DFT results

Compound & Space group & Theory & Theoretical band gap [eV] \\
\hline
C$_{10}$H$_{10}$Cl$_{4}$N$_{2}$Pt & C2/m, monoclinic & HSE06+D3(BJ) & 1.98 \\
RuCo$_{2}$Cr & P4/mmm, tetragonal & DFT-r2SCAN & 0.00 \\